Within GFN1-xTB (tight binding), orthorhombic W3SeS (Cmcm) is found to have a unit-cell volume (20 atoms) of 337.1 Å³ and a volume per atom of 16.85 Å³.
Within DFT-r2SCAN, cubic SmNiBi (F-43m) is found to have a volume of the conventional unit cell of 278.2 Å³ and a number of atoms in the cell of 12.